| Crystal | Symmetry | Theory | Calculated direct gap E$_{g}$^dir [eV] |
|---|---|---|---|
| Na$_{2}$RuH$_{2}$F$_{8}$ | C2/m | r2SCAN | 0.73 |